formula  symmetry  functional  result
tetragonal TaP (001) on a tetragonal SnO$_{2}$ (110) substrate  -  r2SCAN+rVV10  shortest interatomic distance across the interface 2.17 Å; interfacial dipole -1.09 eV
intermetallic Fe$_{7}$Al$_{3}$  #12  DFT (r2SCAN)  stiffness coefficient c$_{46}$ 17.2 GPa